Computed values

Task: estimate the r2SCAN+D3(BJ) result for InAl2GaAsSb3 (Pm, No. 6).
Answer: unit cell volume (8 atoms) 227.9 Å³ and volume per atom 28.49 Å³

Task: estimate the DFT-PBEsol result for LiInCl2 (P4/mmm, No. 123).
Answer: unit-cell volume (4 atoms) 85.11 Å³

Q: What does PET-MAD-S 1.6 (machine-learned potential) give for AgAlSe2O8 (C2/m, No. 12)?
A: The unit-cell volume (Z = 2) is 311.3 Å³ and the volume per atom is 12.97 Å³.

Q: What does LC-ωPBE give for GaAl4N2As3 (I-4m2, No. 119)?
A: The conventional cell volume (Z = 2) is 327.7 Å³.

Q: What does DFT-r2SCAN give for LaY5Al4 (P4/mmm, No. 123)?
A: The unit-cell volume (Z = 1) is 259.1 Å³.

Q: What does PBE+D3(BJ) give for MoSTe (R3m, No. 160)?
A: The volume of the unit cell (hexagonal axes, 9 atoms) is 183.2 Å³.

Task: estimate the r2SCAN+U result for NdCu3Fe4O12 (Im-3, No. 204).
Answer: cell volume (40 atoms) 405.6 Å³

Q: What does r2SCAN+rVV10 give for rock-salt LuTe?
A: The unit-cell volume is 215.0 Å³, the number of atoms in the cell is 8 and the volume per atom is 26.87 Å³.

Task: estimate the DFT-r2SCAN result for Nb2VW (P4/mmm, No. 123).
Answer: volume of the conventional unit cell (Z = 1) 65.25 Å³

Q: What does DFT-PBEsol give for AgCuSi (P-6m2)?
A: The unit-cell volume is 42.85 Å³ and the number of formula units Z is 1.

Task: estimate the DFT (LDA) result for TiZrNi (I4mm, No. 107).
Answer: volume of the unit cell (6 atoms) 92.64 Å³ and volume per atom 15.44 Å³

Task: estimate the vdW-DF-cx result for hcp Tb (P6_3/mmc, No. 194).
Answer: unit-cell volume (2 atoms) 60.94 Å³

Task: estimate the PET-OMat-S+D3(BJ) (machine-learned potential) result for AlB2PAs2 (Imm2, No. 44).
Answer: unit cell volume 187.1 Å³ and number of formula units Z 2

Q: What does PET-OMat-S (machine-learned potential) give for CrHfAs2 (P-3m1, No. 164)?
A: The volume of the conventional unit cell is 73.88 Å³ and the number of formula units Z is 1.

Task: estimate the r2SCAN+SOC result for Ba2MgZnAl (Cm, No. 8).
Answer: unit-cell volume (Z = 2) 323.9 Å³

Task: estimate the PET-OMAD-S (machine-learned potential) result for PtAlO4 (P-421m).
Answer: unit cell volume (12 atoms) 118.0 Å³

Task: estimate the DFT-r2SCAN result for HfTaPd10 (C2/m, No. 12).
Answer: cell volume V 368.6 Å³ and number of atoms in the cell 24

Task: estimate the DFT-PBEsol result for Mn5W (C2/m, No. 12).
Answer: cell volume V (12 atoms) 138.4 Å³

Task: estimate the DFT-r2SCAN result for V2O5 (R-3m).
Answer: volume of the unit cell (hexagonal axes, Z = 3) 328.2 Å³

Task: estimate the DFT-r2SCAN result for CsAsF6 (R-3).
Answer: unit-cell volume (hexagonal axes) 407.0 Å³, number of atoms in the cell 24 and volume per atom 16.96 Å³

Q: What does DFT-HSE06 give for Li4Si2TeSe4S (Cm, No. 8)?
A: The unit cell volume is 562.3 Å³, the number of formula units Z is 2 and the volume per atom is 23.43 Å³.

Q: What does WC give for Zr4C3P (Pm-3m, No. 221)?
A: The volume of the conventional unit cell is 113.6 Å³, the number of atoms in the cell is 8 and the volume per atom is 14.20 Å³.

Q: What does SevenNet-0 (machine-learned potential) give for NiCu2Ti (F-43m)?
A: The unit cell volume (16 atoms) is 202.5 Å³.

Q: What does DFT-r2SCAN give for Zr6VRh5 (Immm, No. 71)?
A: The conventional cell volume is 429.1 Å³, the number of atoms in the cell is 24 and the volume per atom is 17.88 Å³.

Task: estimate the DFT (LDA) result for In3GaAs3Sb (Pmm2, No. 25).
Answer: unit cell volume 220.7 Å³, number of formula units Z 1 and volume per atom 27.59 Å³

Q: What does DFT-r2SCAN give for Tl5BiO4 (P1, No. 1)?
A: The volume of the conventional unit cell (20 atoms) is 503.0 Å³.

Task: estimate the DFT-r2SCAN result for ZrMoN2 (P-6m2, No. 187).
Answer: unit cell volume 43.80 Å³ and number of atoms in the cell 4

Q: What does DFT-PBEsol give for LaPd2Au (Pmma)?
A: The unit cell volume (Z = 2) is 159.2 Å³ and the volume per atom is 19.90 Å³.

Task: estimate the DFT (LDA) result for In3P2Sb (I-4m2, No. 119).
Answer: volume of the conventional unit cell (12 atoms) 330.7 Å³

Task: estimate the SevenNet-l3i5 (machine-learned potential) result for Cd4SnS3Te2 (I4mm, No. 107) (remark: doubtful: it relaxed to a cell whose proportions differ from the given one's by over 8%).
Answer: cell volume V (20 atoms) 516.7 Å³ and volume per atom 25.84 Å³

Q: What does WC give for Ca2MgPAs (Cmc21)?
A: The volume of the conventional unit cell (20 atoms) is 484.3 Å³.

Task: estimate the DFT-r2SCAN result for KCo2Sb2 (I4/mmm, No. 139).
Answer: volume of the unit cell 242.0 Å³ and number of atoms in the cell 10